Simulation summary

crystal  space group  system  theory  result
Y4SbTe3  Pm-3m  start: r²SCAN  G₀W₀@r²SCAN  excited-electron lifetime at 2 eV from one-shot GW 3.3 fs; G0W0 electron inelastic mean free path at 2 eV 1.1 nm; τh at 2 eV (G₀W₀) 11.4 fs; hole IMFP at 2 eV (G0W0) 4.6 nm; G0W0 electron inelastic mean free path at 5 eV 0.7 nm
Pd2NbAl  P4/mmm  -  G₀W₀@r²SCAN  excited-electron lifetime at 2 eV from one-shot GW 4.5 fs; G0W0 electron inelastic mean free path at 2 eV 2.33 nm; G0W0 electron inelastic mean free path at 5 eV 1.2 nm; τh at 2 eV (G₀W₀) 5.5 fs; hole IMFP at 2 eV (G0W0) 3.0 nm
Ag3Zn4Ga  P-6m2  start: r²SCAN  G₀W₀@r²SCAN  excited-electron lifetime at 2 eV from one-shot GW 16.0 fs; G0W0 electron inelastic mean free path at 2 eV 16.4 nm; τh at 2 eV (G₀W₀) 13.5 fs; hole IMFP at 2 eV (G0W0) 14.0 nm; G0W0 electron inelastic mean free path at 5 eV 4.1 nm
Hf-Mo-Ir compound Hf₂MoIr  Fm-3m  -  G₀W₀@r²SCAN  excited-electron lifetime at 2 eV from one-shot GW 11.1 fs; G0W0 electron inelastic mean free path at 2 eV 5.1 nm; G0W0 electron inelastic mean free path at 5 eV 1.4 nm; τh at 2 eV (G₀W₀) 4.0 fs; hole IMFP at 2 eV (G0W0) 1.8 nm
Ti-Zn-Al compound Ti₄Zn₃Al  Pmmm  -  G₀W₀@r²SCAN  excited-electron lifetime at 2 eV from one-shot GW 4.8 fs; G0W0 electron inelastic mean free path at 2 eV 0.9 nm; G0W0 electron inelastic mean free path at 5 eV 0.4 nm; τh at 2 eV (G₀W₀) 4.2 fs; hole IMFP at 2 eV (G0W0) 1.5 nm
Ga-Sn-Bi compound GaSnBi  I4mm  -  G₀W₀@r²SCAN  excited-electron lifetime at 2 eV from one-shot GW 9.2 fs; G0W0 electron inelastic mean free path at 2 eV 11.1 nm; G0W0 electron inelastic mean free path at 5 eV 2.4 nm; τh at 2 eV (G₀W₀) 8.5 fs; hole IMFP at 2 eV (G0W0) 8.7 nm
AsCV₂ MAX phase  -  -  G₀W₀@r²SCAN  excited-electron lifetime at 2 eV from one-shot GW 3.3 fs; G0W0 electron inelastic mean free path at 2 eV 1.0 nm; G0W0 electron inelastic mean free path at 5 eV 0.4 nm; τh at 2 eV (G₀W₀) 5.9 fs; hole IMFP at 2 eV (G0W0) 2.5 nm